Computed values

| compound | functional | CBM of PtS2 relative to PtTeSe [eV] |
|---|---|---|
| monolayer PtS2 stacked on monolayer PtTeSe | r2SCAN+rVV10 with HSE06 band edges | 0.239 |